Simulation summary

compound & symmetry & theory & remark & result \\
\hline
K$_{2}$Pd$_{3}$Te$_{4}$ (potassium palladium telluride) & Fmmm & r2SCAN & - & cell volume V 1099 Å³; number of atoms in the cell 36 \\
Na$_{2}$ZnSe$_{2}$ (sodium zinc selenide) & Ibam & LDA & - & cell volume V (20 atoms) 443.4 Å³; volume per atom 22.17 Å³ \\
diamond-cubic Ge & Fd$\bar{3}$m & HSE06 & - & cell volume V 183.5 Å³; number of atoms in the cell 8 \\
CaNi2Ge2 & I4/mmm & LDA & - & cell volume V 155.2 Å³; number of atoms in the cell 10 \\
h-LuMnO$_{3}$ & P6$_{3}$cm & LAK & - & cell volume V (30 atoms) 369.3 Å³ \\
CuZn4 & P3m1 & r2SCAN & - & cell volume V (5 atoms) 67.20 Å³; volume per atom 13.44 Å³ \\
Ca-Ni-Ga compound CaNi$_{2}$Ga & P6$_{3}$/mmc & HSE06 & - & cell volume V (Z = 2) 142.3 Å³; volume per atom 17.79 Å³ \\
Zn$_{3}$Se$_{2}$Te & I$\bar{4}$m2 & HSE06 & - & cell volume V (Z = 2) 299.9 Å³ \\
Li$_{2}$Ba$_{3}$V$_{2}$O$_{7}$Cl$_{4}$ & C2/m & r2SCAN & - & cell volume V 1341 Å³; number of formula units Z 4 \\
orthorhombic ReMo$_3$Se$_8$ & Pmm2, orthorhombic & optB88-vdW & - & cell volume V 255.8 Å³; number of atoms in the cell 12 \\
spinel MgRh$_{2}$O$_{4}$ & - & MACE-MPA-0 (machine-learned potential) & - & cell volume V (56 atoms) 649.6 Å³ \\
Al$_{4}$BP$_{5}$ & R3m & GFN1-xTB (tight binding) & - & cell volume V (hexagonal axes) 588.8 Å³; number of formula units Z 3 \\
Al-Cd-Pt-In compound AlCdPt$_{2}$In$_{2}$ & P$\bar{4}$m2 & PET-OMAD-S (machine-learned potential) & - & cell volume V 122.8 Å³; number of formula units Z 1 \\
BaMgSe$_{2}$ (barium magnesium selenide) & P6$_{3}$/mmc & HSE12+SOC & - & cell volume V 218.6 Å³; number of atoms in the cell 8 \\
Y$_{3}$SnSb$_{4}$ (yttrium tin antimonide) & Pm$\bar{3}$m & vdW-DF2 & - & cell volume V (8 atoms) 264.0 Å³ \\
Mg-Rh-Pd-Zn compound MgRhPdZn & F$\bar{4}$3m & HSE06 & - & cell volume V (16 atoms) 228.8 Å³ \\
YIrB (yttrium iridium boride) & P6$_{3}$mc & r2SCAN & - & cell volume V (6 atoms) 99.36 Å³; volume per atom 16.56 Å³ \\
RuNbN$_{2}$ (ruthenium niobium nitride) & P4/mmm & revTPSS & - & cell volume V 41.76 Å³; number of atoms in the cell 4 \\
KV$_{2}$O$_{4}$(IO$_{3}$)$_{3}$ & Ima2 & RPBE & it relaxed far from the starting structure & cell volume V 1841 Å³; number of formula units Z 4 \\
W$_{2}$MoCrC$_{4}$ (tungsten molybdenum chromium carbide) & Pmm2 & MACE-MPA-0 (machine-learned potential) & - & cell volume V (Z = 1) 79.20 Å³ \\
orthorhombic GdAlO$_{3}$ & - & B3LYP & - & cell volume V (20 atoms) 212.4 Å³ \\
MgHfAu$_{2}$Si$_{2}$ (magnesium hafnium gold silicide) & P$\bar{6}$m2 & PBEsol & - & cell volume V (Z = 1) 102.3 Å³ \\
HfNbS$_{4}$ (hafnium niobium sulfide) & P$\bar{4}$m2 & PBE & - & cell volume V (6 atoms) 116.9 Å³; volume per atom 19.48 Å³ \\
AgSmS$_{2}$ (silver samarium sulfide) & R$\bar{3}$m & SCAN+rVV10 & - & cell volume V (hexagonal axes) 256.3 Å³; number of atoms in the cell 12 \\